DFT results

PBE predicts that 10-nm TiN containing (Si, S) co-doped Σ5(210) grain boundaries has a copper migration energy of 1.18 eV.